LDA predicts that the (010) ordered Si<sub>0.5</sub>Sn<sub>0.5</sub> surface (space group Amm2) (hydrogen-terminated film, 8.4 Å thick) (remark: doubtful: it includes the strain energy of another functional's geometry) has a surface formation energy with respect to the bulk and H<sub>2</sub> molecules of 0.240 J/m^2.